First-principles data

- Au₂PtSn₃ (space group R3̄c, #167): r2SCAN meta-GGA states at the Fermi level 0.34 per eV per atom
- S₅SeY₆ (space group C2/m, #12): r2SCAN meta-GGA states at the Fermi level 0.39 per eV per atom
- LaScMg2 (space group P4/mmm): r2SCAN meta-GGA states at the Fermi level 0.97 per eV per atom
- As₃BiSb₂Y₆ (space group C2/m, #12): r2SCAN+rVV10 states at the Fermi level 0.12 per eV per atom
- NiCu2Zn (space group P4/mmm): r2SCAN meta-GGA states at the Fermi level 0.25 per eV per atom
- Au₂PtSr₃ (space group Cmmm, #65): r2SCAN meta-GGA states at the Fermi level 0.55 per eV per atom
- CCr₂Ge₂Zr₂ (space group C2/m, #12): r2SCAN meta-GGA states at the Fermi level 0.60 per eV per atom
- Mn₂Si₂Tb (space group I4/mmm, #139): r2SCAN meta-GGA states at the Fermi level 0.62 per eV per atom